First-principles data

Cd1 Hg5 S1 Se5 (space group P3m1) was studied in Stillinger-Weber (force field), where its unit-cell volume equals 330.8 Å³ and its number of atoms in the cell equals 12.